Calculations on C (space group R-3m) with rev-vdW-DF2 yield a unit cell volume (hexagonal axes) of 107.2 Å³ and a number of atoms in the cell of 12. Calculations on SnCdTeSe (space group Cm) with SevenNet-0 (machine-learned potential) yield a unit cell volume (Z = 4) of 465.5 Å³ and a volume per atom of 29.10 Å³. Calculations on TlCdSbTe<sub>3</sub> (space group R3m) with r²SCAN+rVV10 yield a unit cell volume (hexagonal axes, 18 atoms) of 614.9 Å³. Calculations on LiAlGe (space group I41md) with PET-OMat-S (machine-learned potential) yield a unit cell volume (Z = 4) of 248.8 Å³ and a volume per atom of 20.74 Å³. Calculations on Cs2SrMgBr6 (space group P-3m1) with r²SCAN+rVV10 yield a unit cell volume of 365.9 Å³ and a number of formula units Z of 1. With PET-OMat-S (machine-learned potential), we obtain for antiperovskite Sr<sub>3</sub>SnO a unit cell volume of 139.5 Å³ and a number of formula units Z of 1. With DFT (r2SCAN), we obtain for HfTiAl<sub>2</sub> (space group Cmmm) a unit cell volume of 138.9 Å³, a number of formula units Z of 2 and a volume per atom of 17.36 Å³. Calculations on BAl<sub>4</sub>PSb<sub>4</sub> (space group R3m) with MS-PBEl yield a unit cell volume (hexagonal axes) of 772.1 Å³ and a number of formula units Z of 3.